Calculated properties

## Ca2OSe (P4/mmm, #123)
HSE06@PBE results
calculated band-gap energy: 3.56 eV

## CaF4Pd (I4/mcm, #140)
HSE06 results
calculated band-gap energy: 3.43 eV

## CdK2O2 (I4/mmm, #139)
r2SCAN+rVV10 results
calculated band-gap energy: 2.09 eV

## CaIrMnO6 (P-31c, #163)
r2SCAN results
calculated band-gap energy: 0.66 eV

## B2GaN2P (I-4m2, #119)
PBEsol results
calculated band-gap energy: 0.78 eV

## Ge4Ir6As4S9 (Cmc21)
HSE06 results
calculated band-gap energy: 1.94 eV

## CrMoN2 (P3m1, #156), under uniaxial strain of -1% in the [1-100] direction
TPSS results
calculated band-gap energy: 0.00 eV

## CaMg2Sb2 (P-3m1, #164)
GW (G0W0@PBE) results
calculated band-gap energy: 1.54 eV

## rhombohedral Al4C3 (R-3m, #166), uniaxially strained by +2.4% along [0001], zero transverse strain
HSE06 results
calculated band-gap energy: 2.14 eV
measured: unstrained Al4C3 (R-3m): band gap 3.0 eV (approximate value)

## TlRh5S8 (C2/m)
HSE06 results
calculated band-gap energy: 1.14 eV

## Li2N3ScZr (R3m, #160)
HSE06 results
calculated band-gap energy: 2.30 eV

## Ag2S5Sr2Zr (C2/m, #12)
r2SCAN results
calculated band-gap energy: 0.62 eV

## AuBi2O4Rb (C2, #5)
HSE06 results
calculated band-gap energy: 3.30 eV

## Cu2O (Pn-3m, #224), under uniaxial strain of +1% in the [111] direction
GW (G0W0@PBE) results
calculated band-gap energy: 1.01 eV
measured: unstrained Cu2O (Pn-3m): band gap 2.17 eV (300 K, direct)

## Cs2P5Rh3Ru3 (I-4m2, #119)
r2SCAN+rVV10 results
calculated band-gap energy: 0.00 eV

## H4K4PdTe (P4/mmm, #123)
HSE06 results
calculated band-gap energy: 2.42 eV

## C4Li9N11 (I-4, #82)
HSE06 results
calculated band-gap energy: 5.01 eV

## NaS2Tl (R-3m, #166)
HSE06 results
calculated band-gap energy: 1.53 eV

## K2CdSiO4 (Pc)
r2SCAN results
calculated band-gap energy: 3.22 eV

## Al6TaV (Cmmm, #65)
r2SCAN results
calculated band-gap energy: 0.00 eV

## CdTe, -1.5% biaxial strain parallel to (001)
HSE06 results
calculated band-gap energy: 1.59 eV
measured: unstrained CdTe (F-43m): band gap 1.44 eV (298 K)

## AlGaN2 (P3m1, #156), +3% biaxial strain parallel to (0001)
PW91+SOC results
calculated band-gap energy: 2.54 eV

## Cs2PbTa2O7 (Fmm2)
DD-r2SCANH with spin-orbit coupling results
calculated band-gap energy: 4.83 eV

## MnBeSi (P4/nmm)
r2SCAN results
calculated band-gap energy: 0.00 eV